First-principles data

crystal  space group  functional  remark  result
Co5Fe2MnPd4  Pmm2  SevenNet-l3i5 (machine-learned potential)  -  unit cell volume (Z = 1) 153.5 Å³; volume per atom 12.79 Å³
As2MoSc6  P-62m  DFT (r2SCAN)  -  unit cell volume (9 atoms) 185.8 Å³; volume per atom 20.65 Å³
Mg3Sc2Zn7  P-3m1  DFT (r2SCAN)  -  unit cell volume 204.5 Å³; number of atoms in the cell 12
Ca2HfP4Zr  P2/m  rev-vdW-DF2  -  unit cell volume 167.0 Å³; number of formula units Z 1
Mn3S2Se  P-62m  DFT (r2SCAN)  -  unit cell volume 215.0 Å³; number of atoms in the cell 12
CdNa2SnTe4  I-4  PET-MAD-S 1.6+D3(BJ) (machine-learned potential)  doubtful: it relaxed to a cell whose proportions differ from the given one's by over 8%  unit cell volume 588.0 Å³; number of atoms in the cell 16
HLaMg2Si2  P4/mmm  DFT (r2SCAN)  -  unit cell volume (Z = 1) 108.1 Å³
Al2CS  P-4m2  DFT-PBEsol  -  unit cell volume (4 atoms) 60.70 Å³